Calculated properties

formula; space group; theory; result
Au₂Sn₃; #194; DFT-r2SCAN; "cell volume V 243.7 Å³; number of formula units Z 2"
MnFe₂Co₃; #123; DFT-r2SCAN; "unit-cell volume 69.09 Å³; number of atoms in the cell 6"
CeCu₂SiGe; #107; DFT-PBEsol; cell volume V (10 atoms) 162.9 Å³
Ba3Nb6Si4O26; P-62m; DFT-r2SCAN; "unit-cell volume 547.2 Å³; number of atoms in the cell 39"
MgCdRh₈Zn₄Si₂; #139; SevenNet-l3i5 (machine-learned potential); "conventional cell volume 450.8 Å³; number of formula units Z 2; volume per atom 14.09 Å³"
WIr2; C2/m; r2SCAN+rVV10; unit-cell volume (Z = 4) 174.6 Å³
Ba₂MnPd₄As₃; #115; DFT-r2SCAN; "unit cell volume 210.6 Å³; number of formula units Z 1"
V₇Ge; #200; DFT-PBEsol; unit cell volume (Z = 1) 104.2 Å³
Rb4SnO4; P-1; MACE-MPA-0 (machine-learned potential); cell volume (Z = 2) 429.9 Å³
Ti₂CP; #194; MACE-MPA-0 (machine-learned potential); "unit cell volume 100.0 Å³; number of atoms in the cell 8"
Nb₃Rh; #223; DFT-PBEsol; unit cell volume (8 atoms) 133.1 Å³
Ti₃Pd₃GeSi₂; #189; DFT-PBEsol; "conventional cell volume 133.2 Å³; number of formula units Z 1"
RbKNaAgF₆; #216; DFT-PBEsol; "unit cell volume 631.5 Å³; number of formula units Z 4"
NaH4BO4; Pba2; r2SCAN+rVV10; "unit cell volume 158.6 Å³; number of formula units Z 2"
Cd4GeSe6; Cc; r2SCAN+rVV10; "volume of the unit cell 1162 Å³; number of atoms in the cell 44"
rocksalt RbF; -; rVV10; "volume of the unit cell 178.6 Å³; number of formula units Z 4"
SrPdZn; #187; DFT-PBEsol; "volume of the conventional unit cell 69.47 Å³; number of formula units Z 1; volume per atom 23.16 Å³"
Eu5Ga2Al3Sn; P-6m2; PBE+U; unit-cell volume (11 atoms) 300.1 Å³
Hf2ZrN2; R-3m; DFT-r2SCAN; "cell volume V (hexagonal axes) 211.1 Å³; number of atoms in the cell 15"
NiPt₆Ge; #123; SevenNet-0 (machine-learned potential); cell volume V (8 atoms) 120.1 Å³
GaAlSeS₂; #8; DFT-PBEsol; "unit cell volume 396.2 Å³; number of formula units Z 4"
Ca₆Ga₂O; #14; DFT-r2SCAN; "cell volume V 475.4 Å³; number of formula units Z 2"
BaZrF₆; #225; DFT-HSE06; "cell volume 784.3 Å³; number of formula units Z 4; volume per atom 24.51 Å³"
ScRhZn₂Cd₂; #44; DFT-r2SCAN; volume of the unit cell (Z = 2) 201.8 Å³
BaTi₁₆N₂₀; #166; DFT-r2SCAN; "cell volume V (hexagonal axes, 111 atoms) 1308 Å³; volume per atom 11.78 Å³"
Zr₆Ni₁₆Ge₇; #225; DFT-r2SCAN; "volume of the conventional unit cell 1547 Å³; number of atoms in the cell 116"
WMoC2; Pmm2; DFT-r2SCAN; "cell volume 41.52 Å³; number of formula units Z 1"
K₂HgGeSe₄; #121; DFT-r2SCAN; "cell volume V 448.4 Å³; number of atoms in the cell 16"
TaNb2VO10; Pm; DFT-PBEsol; cell volume V (14 atoms) 187.2 Å³
CuSbSe₂; #160; DFT-PBE; "conventional cell volume (hexagonal axes) 321.6 Å³; number of formula units Z 3"
VCu; #221; rSCAN; cell volume V (Z = 1) 25.25 Å³
InSnSb; #156; MACE-MPA-0 (machine-learned potential); "conventional cell volume 90.24 Å³; number of formula units Z 1; volume per atom 30.08 Å³"